tetragonal NbVO5 (No. 85) by DFT-r2SCAN -> total magnetic moment 0.00 μB per formula unit